We ran OFR2 on AlB2-type WB2 (P6/mmm) and found that its unit-cell volume is 26.29 Å³ and its number of formula units Z is 1.
When NbS (Fm-3m) is calculated with r²SCAN, the unit cell volume (8 atoms) is 132.3 Å³ and the volume per atom is 16.54 Å³.
When CsLuZnF6 (P312) is calculated with PET-MAD-S 1.6+D3(BJ) (machine-learned potential), the conventional cell volume is 173.5 Å³ and the number of atoms in the cell is 9.
When the Ta-Co-Ir-Al compound TaCoIrAl (Pmmm, No. 47) is calculated with GGA-PBEsol, the cell volume is 55.76 Å³ and the number of formula units Z is 1.
We ran r²SCAN on ScAlB4 (P6/mmm) and found that its unit cell volume (Z = 1) is 54.96 Å³.
We ran HSE on ZnMnO2 (I-42d) and found that its unit cell volume (Z = 4) is 200.8 Å³ and its volume per atom is 12.55 Å³.
When HfTa2Se4 (C2/m) is calculated with GGA-PBEsol, the unit cell volume is 278.9 Å³ and the number of atoms in the cell is 14.
We ran r²SCAN on FeGe3 (P-1) and found that its cell volume (Z = 2) is 125.5 Å³.
We ran GGA-PBE on rock-salt SrSe (Fm-3m, No. 225) and found that its conventional cell volume (8 atoms) is 249.4 Å³.
When the V-W compound VW (Pm-3m, No. 221) is calculated with WC, the unit cell volume (Z = 1) is 28.70 Å³.
When RuPtNi4Si6 (I-42m) is calculated with GGA-PBEsol, the unit-cell volume (Z = 2) is 320.4 Å³.
We ran PET-OMAD-S (machine-learned potential) on Rb4Cl3F (Pm-3m) and found that its unit-cell volume is 260.7 Å³ and its number of atoms in the cell is 8.